First-principles data

r²SCAN with HSE06 band edges gives Mg on Sm's site in beta-RbSmMo2O8 (in the growth that favours it most) a formation energy with Fermi level at valence band top (charge +1) of 1.55 eV, a formation energy with Fermi level at valence band top (charge 0) of 1.71 eV and a formation energy with Fermi level at valence band top (charge -1) of 3.32 eV.
r²SCAN+rVV10 with HSE06 band edges predicts that N on S's site in Sb2AsS2 (space group C2/m) (site 4i at 0.4 0 0.07, in the growth that favours it most) has a formation energy with Fermi level in mid gap of 1.94 eV.